Calculated properties

We ran a learned potential, on a structure that the potential relaxed and DFT didn't on NdPt3Be2 [P6/mmm] and found that its V$_{MLIP}$ (MLIP-relaxed geometry, not DFT-relaxed) is 14.93 Å³ per atom, its MLIP formation energy (MLIP-relaxed structure, no DFT relaxation) is -0.970 eV per atom and its MLIP energy above competing phases (MLIP-relaxed structure, no DFT relaxation) is -45 meV/atom.
We ran a learned potential, on a structure that the potential relaxed and DFT didn't on SrSb$_2$C$_2$O$_8$ [Aea2] and found that its V$_{MLIP}$ (MLIP-relaxed geometry, not DFT-relaxed) is 12.90 Å³ per atom, its MLIP formation energy (MLIP-relaxed structure, no DFT relaxation) is -1.890 eV per atom and its MLIP energy above competing phases (MLIP-relaxed structure, no DFT relaxation) is 11 meV/atom.
When CuSi2N3 [Cmc21] is calculated with a learned potential, on a structure that the potential relaxed and DFT didn't, the V$_{MLIP}$ (MLIP-relaxed geometry, not DFT-relaxed) is 9.82 Å³ per atom, the MLIP formation energy (MLIP-relaxed structure, no DFT relaxation) is -0.869 eV per atom and the MLIP energy above competing phases (MLIP-relaxed structure, no DFT relaxation) is 106 meV/atom.
When Ti3P4 [I-43d] is calculated with a learned potential, on a structure that the potential relaxed and DFT didn't, the V$_{MLIP}$ (MLIP-relaxed geometry, not DFT-relaxed) is 14.67 Å³ per atom, the MLIP formation energy (MLIP-relaxed structure, no DFT relaxation) is -0.808 eV per atom and the MLIP energy above competing phases (MLIP-relaxed structure, no DFT relaxation) is 250 meV/atom.
We ran a learned potential, on a structure that the potential relaxed and DFT didn't on Sr$_2$Ba$_2$As [I4/mmm] and found that its V$_{MLIP}$ (MLIP-relaxed geometry, not DFT-relaxed) is 50.96 Å³ per atom, its MLIP formation energy (MLIP-relaxed structure, no DFT relaxation) is -0.532 eV per atom and its MLIP energy above competing phases (MLIP-relaxed structure, no DFT relaxation) is 121 meV/atom.
We ran a learned potential, on a structure that the potential relaxed and DFT didn't on GaZn$_2$SbN$_4$ [I$\bar{4}$] and found that its V$_{MLIP}$ (MLIP-relaxed geometry, not DFT-relaxed) is 12.41 Å³ per atom, its MLIP formation energy (MLIP-relaxed structure, no DFT relaxation) is -0.158 eV per atom and its MLIP energy above competing phases (MLIP-relaxed structure, no DFT relaxation) is 55 meV/atom.
When Y2C3O9 [Cm] is calculated with a learned potential, on a structure that the potential relaxed and DFT didn't, the V$_{MLIP}$ (MLIP-relaxed geometry, not DFT-relaxed) is 11.50 Å³ per atom, the MLIP formation energy (MLIP-relaxed structure, no DFT relaxation) is -2.484 eV per atom and the MLIP energy above competing phases (MLIP-relaxed structure, no DFT relaxation) is 44 meV/atom.
We ran a learned potential, on a structure that the potential relaxed and DFT didn't on La$_2$BaO$_4$ [I$\bar{4}$2d] and found that its V$_{MLIP}$ (MLIP-relaxed geometry, not DFT-relaxed) is 16.19 Å³ per atom, its MLIP formation energy (MLIP-relaxed structure, no DFT relaxation) is -3.406 eV per atom and its MLIP energy above competing phases (MLIP-relaxed structure, no DFT relaxation) is 106 meV/atom.